First-principles data

compound	space group	case	method	remark	result
In<sub>2</sub>AgAsS<sub>2</sub>	#119	-	r²SCAN + spin-orbit coupling	The undoped crystal's own electrons and holes change the coefficient by 10 μV/K or more up to 10¹⁹ per cm³ at 600 K and up to 10²⁰ at 900 K, and the second set's often at heavier doping and lower temperature too. Those values, of which some even have their sign reversed, hang on the gap, and on giving electrons and holes the same relaxation time. r2SCAN usually makes a gap too narrow. HSE06 gives these bands a gap of 0.77 eV	undoped conductivity over relaxation time (300 K) 0.0085 ×10¹⁸ per Ω m s; undoped conductivity over relaxation time (600 K) 0.29 ×10¹⁸ per Ω m s; undoped conductivity over relaxation time (900 K) 1.1 ×10¹⁸ per Ω m s
Zn<sub>5</sub>IrLa<sub>2</sub>	#63	-	r2SCAN meta-GGA	-	interband ε2 (3 eV) 12; interband ε2 (5 eV) 7.4
Ni<sub>2</sub>MgAs<sub>2</sub>	#12	-	r2SCAN meta-GGA	-	states at the Fermi level per eV per atom of its element (Ni 3d) 0.56; states at the Fermi level per eV per atom of its element (As 4s) 0.037; states at the Fermi level per eV per atom of its element (As 4p) 0.34
FeHC<sub>5</sub>O<sub>4</sub>	#12	-	r2SCAN meta-GGA	-	net magnetic moment 0.36 μB/atom
MgCdO2	R-3m	+0.8% biaxial strain in the (0001) plane	r2SCAN meta-GGA	-	lowest optical phonon at the zone centre (negative if imaginary) 160.7 cm⁻¹; mean lattice thermal conductivity at 300 K 8.156 W/(m K); lattice thermal conductivity across the c axis at 300 K 8.284 W/(m K); lattice thermal conductivity along the c axis at 300 K 7.902 W/(m K); mean lattice thermal conductivity at 300 K with a single isotope of each element 8.364 W/(m K)
DyZnAl	P-62m	-	GGA-PBEsol	-	volume 19.7 Å³/atom
film of Y<sub>3</sub>Si<sub>5</sub> on Si (110), with segregated As	-	-	r²SCAN with HSE06 band edges	this method failed its lab check	electron barrier 0.24 eV; hole barrier 0.88 eV
(11-20)-oriented LaNa<sub>3</sub>Cl<sub>6</sub> surface	#148	t<sub>film</sub> = 10.5 Å	HISS	-	calculated smallest direct gap 6.361 eV
C<sub>20</sub>H<sub>16</sub>N<sub>6</sub>O<sub>8</sub>S<sub>2</sub>	#2	-	r²SCAN+rVV10	-	nearest neighbours (C–S) 1.73 Å
In<sub>2</sub>Zn<sub>3</sub>Se<sub>6</sub>	#146	absolute temperature 300 K	r²SCAN+rVV10	-	lattice thermal conductivity within one 100 nm grain (a) 2.2 W/(m K); lattice thermal conductivity within one 100 nm grain (b) 2.2 W/(m K); lattice thermal conductivity within one 100 nm grain (c) 2.1 W/(m K)
Ba2BiInSe5	Cmc21	interstitial H, in the growth that favours it most	r²SCAN+rVV10 with HSE06 band edges	-	formation energy with Fermi level in mid gap 1.35 eV
(0001)-oriented D019 GaTi<sub>3</sub> surface	#194	terminated by GaTi3 over GaTi3	r2SCAN meta-GGA	-	work function 4.24 eV